Computed values

According to RPBE, the ordered Ba1.5Sr0.5Ge (10-10) surface (space group P-62m, hexagonal) has a N adsorption energy (RPBE) of -0.01 eV.